Calculated properties

Ho3CuGeS7 (P63) by r²SCAN -> electron effective mass in the ab plane 1.0 m_0, effective mass of electrons along the crystallographic c axis 0.44 m_0
LuZn3GaO6 (R3m) by r²SCAN -> electron effective mass in the ab plane 0.29 m_0, effective mass of electrons along the crystallographic c axis 0.36 m_0
Cs₃EuSb₂O₆ (No. 164) by r²SCAN -> electron effective mass in the ab plane 3.9 m_0
KPuSnS₃ (No. 11) by r²SCAN+rVV10 -> electron mass parallel to the b-axis 3.6 m_0, electron effective mass along [101] 21 m_0